First-principles data

MoNi in No. 123 was studied in r²SCAN, where its unit cell volume (2 atoms) equals 25.85 Å³.
Within r²SCAN+rVV10, CoMnPN3 in Cc is found to have a volume of the unit cell of 246.0 Å³ and a number of atoms in the cell of 24.
Within r²SCAN+U, MgMo2O5 in No. 63 is found to have a unit cell volume (32 atoms) of 402.6 Å³.
Within GGA-PBEsol, FrLiCuPo2 in No. 119 is found to have a unit-cell volume (Z = 2) of 310.8 Å³.
Within r²SCAN+rVV10, Cd2AsI in No. 115 is found to have a cell volume (4 atoms) of 132.2 Å³ and a volume per atom of 33.05 Å³.
Ca3MgF8 in No. 65 was studied in GGA-PBEsol, where its unit cell volume equals 301.1 Å³ and its number of formula units Z equals 2.
ScGaIn6Al2N10 in No. 5 was studied in PET-OMAD-S (machine-learned potential), where its unit cell volume (40 atoms) equals 553.1 Å³.
LiGaS2 in No. 164 was studied in LDA, where its conventional cell volume equals 62.58 Å³, its number of formula units Z equals 1 and its volume per atom equals 15.64 Å³.